Simulation summary

Calculations on triclinic Al2MnSeS3 (space group P1) with r²SCAN yield a n(Mn 3d) per atom summed over filled states of 5.3, a barycentre of the filled part of the Mn 3d band referenced to the valence band edge Ev of -2.31 eV, a n(Al 3p) per atom summed over filled states of 1.6, a n(Se 4p) per atom summed over filled states of 4.7, a barycentre of the filled part of the Se 4p band referenced to the valence band edge Ev of -2.04 eV and a n(S 3p) per atom summed over filled states of 4.8.

Calculations on trigonal Pt2Ni (space group P-3m1) with r²SCAN yield a n(Ni 3d) per atom summed over filled states of 8.6, a Ni 3d-band center vs. EF (occupied states) of -2.61 eV, a n(Pt 5d) per atom summed over filled states of 9.0 and a Pt 5d-band center vs. EF (occupied states) of -3.64 eV.